- Au2Sb (P63/mmc, No. 194): DFT (LDA) density of states within about 0.2 eV of the Fermi energy 0.328 states/eV per atom
- ZrNiBi (Cmcm): rev-vdW-DF2 density of states within about 0.2 eV of the Fermi energy 0.637 states/eV per atom
- BaBe2Sb2 (I4/mmm, No. 139): mBEEF density of states within about 0.2 eV of the Fermi energy 0.041 states/eV per atom
- Mn3Fe4 (C2/m, No. 12): DFT (LDA) density of states within about 0.2 eV of the Fermi energy 1.482 states/eV per atom, spin polarization near the Fermi level 36.53 %, highest spin moment of any atom 1.939 μ_B
- Ti2CuAl3 (Cmmm, No. 65), on the lattice of Ti2PtAl3: HISS density of states within about 0.2 eV of the Fermi energy 0.260 states/eV per atom
- Ti2N (P-3m1), +3.6% shear strain between [11-20] and [1-100]: r²SCAN+rVV10 density of states within about 0.2 eV of the Fermi energy 0.920 states/eV per atom, mean Fermi velocity ⟨vF⟩ 2.397 10⁵ m/s, E_strain 7.871 meV atom⁻¹, shearing stress 5.795 GPa
- Ta2NbWC4 (11-20) (R3m, No. 160), 6.2 Å film: DFT-PBEsol density of states within about 0.2 eV of the Fermi energy 0.486 states/eV per atom
- YMnPb (P63/mmc), on the lattice of ScMnPb: DFT-PBEsol density of states within about 0.2 eV of the Fermi energy 0.715 states/eV per atom, spin polarization near the Fermi level -48.76 %, highest spin moment of any atom 3.049 μ_B
- Ru3Ge (Fm-3m): r²SCAN+rVV10 density of states within about 0.2 eV of the Fermi energy 0.946 states/eV per atom, mean Fermi velocity ⟨vF⟩ 2.646 10⁵ m/s, spin polarization near the Fermi level 25.59 %, highest spin moment of any atom 1.727 μ_B
- ZnPtPd2 (P4/mmm, No. 123): optB88-vdW density of states within about 0.2 eV of the Fermi energy 0.983 states/eV per atom
- La4Zn2In (10-11) (R-3m, No. 166), 8.9 Å film: HSE03 density of states within about 0.2 eV of the Fermi energy 0.728 states/eV per atom
- Ga2GeN (P63/mmc, No. 194): LDA (VWN) density of states within about 0.2 eV of the Fermi energy 0.357 states/eV per atom